Computed values

Compound  Space group  System  Method  Remark  Result
β-GeSe2  P21/c  Al on Ge's site, site 4e at 0.33 0.69 0.23  r2SCAN+rVV10 with HSE06 band edges  -  trap level Et − Ev (0/-) 0.60 eV; trap depth Ec − Et (0/-) 1.84 eV
HgZn2S3  Fdd2  Li on Hg's site  HSE  -  trap level Et − Ev (+/-) 0.24 eV; trap depth Ec − Et (+/-) 1.86 eV
Sb2Se3  C2/m  V_Sb, 4i position, fractional coordinates 0.11, 0, 0.45  r2SCAN+rVV10 with HSE06 band edges  -  trap level Et − Ev (+/3-) 0.20 eV; trap depth Ec − Et (+/3-) 0.63 eV
β-Ga2O3  C2/m  Be on Ga's site next to a vacancy of Ga  r²SCAN  Be_Ga–v_Ga can rearrange into a lower defect  trap level Et − Ev (2-/3-) 1.57 eV
wurtzite ZnO  P63mc  N_O-Ga_Zn associate  HSE  -  trap level Et − Ev (+/0) 0.56 eV; trap depth Ec − Et (+/0) 1.97 eV
Sn7GeO16  Immm  Sb_Ge  r2SCAN with HSE06 band edges  further charges may be stable; Its formation energy is below zero at every Fermi level, so either the crystal takes up this defect in bulk, or a competing phase that would limit it isn't listed  trap level Et − Ev (+/0) 2.81 eV; trap depth Ec − Et (+/0) 0.02 eV
MgHg2Te3  Cmc21  V_Te, Wyck. 8b, frac. coords. 0.16 0.33 0.87  HSE  further charges may be stable  trap level Et − Ev (2+/0) 0.67 eV; trap depth Ec − Et (2+/0) 0.46 eV
Cu2MgSnTe4  I-42m  Sn_Mg  r2SCAN+rVV10 with HSE06 band edges  further charges may be stable  trap level Et − Ev (2+/+) 0.28 eV; trap depth Ec − Et (2+/+) 0.65 eV; trap level Et − Ev (+/0) 0.56 eV; trap depth Ec − Et (+/0) 0.38 eV
ZnPtF6  R-3  S on F's site  HSE  -  trap level Et − Ev (2+/+) 0.08 eV; trap depth Ec − Et (2+/+) 4.28 eV; trap level Et − Ev (+/0) 1.37 eV; trap depth Ec − Et (+/0) 2.99 eV; trap level Et − Ev (0/-) 3.66 eV; trap depth Ec − Et (0/-) 0.70 eV
Bi(HSeO3)(SeO3)  Cc  Pb_Bi  DD-RSH-CAM  further charges may be stable  trap level Et − Ev (+/-) 1.91 eV; trap depth Ec − Et (+/-) 4.27 eV
CaAgScS3  P21/m  N_S, reduced coordinates (0.57, 0.25, 0.37), position 2e  DD-RSH-CAM  -  trap level Et − Ev (0/-) 0.02 eV; trap depth Ec − Et (0/-) 1.97 eV
rutile SnO2  -  Sn_i  r2SCAN with HSE06 band edges  further charges may be stable  trap level Et − Ev (4+/3+) 2.48 eV; trap depth Ec − Et (4+/3+) 0.36 eV; trap level Et − Ev (+/0) 2.82 eV